Calculated properties

At the r²SCAN+rVV10 level, C14H18BrNO4S [P2_1, No. 4] shows a C–H nearest-neighbor distance of 1.08 angstrom, a C–O nearest-neighbor distance of 1.21 angstrom, a C–C nearest-neighbor distance of 1.39 angstrom, a C–N nearest-neighbor distance of 1.39 angstrom, an O–S nearest-neighbor distance of 1.44 angstrom and a C–Br nearest-neighbor distance of 2.00 angstrom.